orthorhombic Y3MgCu2AgIn2 (Amm2) | DFT (r2SCAN) | volume of the unit cell (Z = 2) 393.7 Å³ | volume per atom 21.87 Å³
tetragonal CaAl6 (P4/nbm) | DFT (r2SCAN) | volume of the conventional unit cell (Z = 2) 278.6 Å³ | volume per atom 19.90 Å³